Calculated properties

compound & symmetry & system & method & mask ΔBF between two pitches [nm] & photomask dense-line image contrast [%] \\
\hline
RuSbO4 & I41md & gap: own & Meep, on r2SCAN & 11.8 & 99.9 \\